According to PBEsol, Ti2Mo (space group Cmcm, no. 63) has a density of states within about 0.2 eV of the Fermi level of 1.294 states/eV per atom.
At the r2SCAN level, Mg4AuCu2Al (space group C2/m, no. 12) (+0.75% shear strain between [100] and [010]) shows a density of states within about 0.2 eV of the Fermi level of 0.265 states/eV per atom.